Formula  Symmetry  Method  Result
tetragonal HfPd2Hg2  No. 129  r2SCAN+rVV10  volume of the conventional unit cell (Z = 2) 191.1 Å³; volume per atom 19.11 Å³
Na2MgSe2  Pbcn  r²SCAN  unit cell volume (20 atoms) 517.4 Å³
tetragonal ScNb2Ru3  No. 123  r²SCAN  unit cell volume (6 atoms) 95.64 Å³; volume per atom 15.94 Å³
tetragonal CaLaAu4Zn2  No. 123  r²SCAN  cell volume 167.1 Å³; number of formula units Z 1
monoclinic C6H8KNO4  No. 15  r2SCAN+rVV10  conventional cell volume (Z = 8) 1586 Å³
monoclinic Hf2Te3SeCl4  No. 8  HSE06+D3  unit cell volume (20 atoms) 561.9 Å³
trigonal BeZn2SeTe2  No. 156  r²SCAN  unit cell volume (6 atoms) 147.6 Å³; volume per atom 24.60 Å³
orthorhombic Rb3Ti3O(PO4)3(P2O7)  No. 29  r2SCAN+rVV10  cell volume V (124 atoms) 1696 Å³